Simulation summary

Formula & Symmetry & Functional & Remark & Result \\
\hline
Zr$_{2}$Ru$_{3}$GeSi$_{3}$ & Amm2, orthorhombic & DFT-PBEsol & - & cell volume V 274.1 Å³; number of atoms in the cell 18 \\
LiGaI$_{4}$ & I-4, tetragonal & DFT-PBEsol & doubtful: it relaxed to a cell whose proportions differ from the given one's by over 8% & cell volume V (Z = 2) 466.3 Å³ \\
In2SiO & Fdd2 & SevenNet-l3i5 (machine-learned potential) & - & cell volume V (Z = 8) 730.0 Å³ \\
PbAlO$_{3}$ & R3, rhombohedral & DFT (r2SCAN) & - & cell volume V (hexagonal axes) 332.7 Å³; number of atoms in the cell 30 \\
Ni$_{2}$GeSi & Pmc2$_{1}$, orthorhombic & MACE-MPA-0 (machine-learned potential) & - & cell volume V 102.9 Å³; number of formula units Z 2 \\
K$_{4}$NaBi$_{11}$Fe$_{12}$O$_{38}$ & I-4m2, tetragonal & r²SCAN+rVV10 & - & cell volume V 1906 Å³; number of formula units Z 2 \\
Ge$_{2}$TeS$_{3}$ & C2, monoclinic & DFT (r2SCAN) & - & cell volume V 329.5 Å³; number of formula units Z 2; volume per atom 27.46 Å³ \\
Ge$_{3}$N$_{4}$ & P31c, trigonal & DFT (r2SCAN) & - & cell volume V (28 atoms) 349.7 Å³; volume per atom 12.49 Å³ \\
Sr$_{3}$C & Cmme, orthorhombic & CHGNet 0.3.0 (machine-learned potential) & - & cell volume V 572.8 Å³; number of atoms in the cell 16 \\
CsNaLiAs & R3m & DFT-PBEsol & - & cell volume V (hexagonal axes) 381.5 Å³; number of formula units Z 3 \\
Hf$_{4}$Sn$_{2}$SiGeO$_{16}$ & Pmmm, orthorhombic & DFT-PBE & - & cell volume V 283.0 Å³; number of formula units Z 1 \\
GaAlNP & P3m1, trigonal & DFT-PBE & - & cell volume V 61.80 Å³; number of atoms in the cell 4 \\
ordered InP$_{0.75}$As$_{0.25}$ & Amm2, orthorhombic & DFT (LDA) & - & cell volume V 405.3 Å³; number of atoms in the cell 16 \\
zincblende BeS & - & PET-OMat-S (machine-learned potential) & - & cell volume V 116.0 Å³; number of atoms in the cell 8 \\
Cu2WO4 & I41/amd & r²SCAN+U & - & cell volume V 408.0 Å³; number of atoms in the cell 28 \\
KNaO & P-1, triclinic & DFT (r2SCAN) & - & cell volume V 326.9 Å³; number of atoms in the cell 18 \\